First-principles data

tetragonal Ba₂BiH (P4/nmm) by GGA-PBEsol → unit-cell volume (Z = 2) 253.4 Å³
α-CTa₂ by OFR2 → unit-cell volume (Z = 1) 41.16 Å³
monoclinic Al₂GaSe₅TeTl₃ (Cm) by SevenNet-0+D3(BJ) (machine-learned potential) → unit-cell volume (24 atoms) 682.7 Å³
orthorhombic AlAs₃Mn₃ (Pnma) by r2SCAN+rVV10 → unit-cell volume 511.6 Å³, number of formula units Z 4
cubic ORa (F-43m) by PET-MAD-S 1.6 (machine-learned potential) → unit-cell volume 229.1 Å³, number of formula units Z 4, volume per atom 28.64 Å³
rhombohedral CHf₂Se (R3m) by HSE → unit-cell volume (hexagonal axes) 189.1 Å³, number of formula units Z 3
orthorhombic S₅Zr (Cmcm) by rev-vdW-DF2 → unit-cell volume (Z = 4) 532.8 Å³
monoclinic Ge₅Ti₃V₃ (C2/m) by r²SCAN → unit-cell volume 649.9 Å³, number of formula units Z 4
ZnGa4Se5 (P3m1) by HSE06+D3 → unit-cell volume 466.6 Å³, number of formula units Z 2
rhombohedral PbS₂Zn (R-3m) by GGA-PBE → unit-cell volume (hexagonal axes, 12 atoms) 257.2 Å³
Cu2ZnBr4 (P-42m) by PET-OMat-S+D3(BJ) (machine-learned potential) → unit-cell volume 170.6 Å³, number of atoms in the cell 7
orthorhombic EuGa₂Se₄ (Cccm) by r²SCAN → unit-cell volume (28 atoms) 743.4 Å³
tetragonal BH₄Na (P4₂/nmc) by r²SCAN → unit-cell volume 107.0 Å³, number of atoms in the cell 12
monoclinic La₃Mg₃Ru₂ (C2/m) by r2SCAN+rVV10 → unit-cell volume (Z = 2) 406.4 Å³
tetragonal CaFePtSi₂ (I-4m2) by PET-OMat-S (machine-learned potential) → unit-cell volume 163.4 Å³, number of atoms in the cell 10
trigonal Ge₂SSe₃ (P3m1) by rev-vdW-DF2 → unit-cell volume (6 atoms) 135.8 Å³
Mn6ZnGeC2 (P4/mmm) by GGA-PBEsol → unit-cell volume 107.4 Å³, number of atoms in the cell 10
AlLu2TaO7 (Cmcm) by GGA-PBEsol → unit-cell volume 529.3 Å³, number of atoms in the cell 44
palmierite-type Ba₃Nb₂O₈ by r²SCAN → unit-cell volume (hexagonal axes, 39 atoms) 678.9 Å³
orthorhombic Ag₉Au (Pmmm) by r2SCAN+SOC → unit-cell volume 172.7 Å³, number of atoms in the cell 10
Li2Sn2O5 (Ccc2) by SevenNet-l3i5 (machine-learned potential) → unit-cell volume 568.1 Å³, number of atoms in the cell 36
tetragonal MoNb₃W₂ (P4/mmm) by N12 → unit-cell volume (6 atoms) 99.15 Å³
cubic AgAuTi₆ (Pm-3) by r²SCAN → unit-cell volume (8 atoms) 132.6 Å³
Cs₃HO₈Se₂ phase III by vdW-DF-cx → unit-cell volume (28 atoms) 522.7 Å³